DFT-r2SCAN run on La2CuAu [Amm2] finished: 300 K electron mean free path = 5.367 nm